crystal, symmetry, system, method, interstitial hydrogen acceptor energy EA − EV [eV], "deepest defect transition level, from the nearer of the VBM and CBM [eV]"
Ca4Bi2Se, Cc, interstitial hydrogen, a hydrogen-like model (on r2SCAN+rVV10's band mass), 0.01, 0.01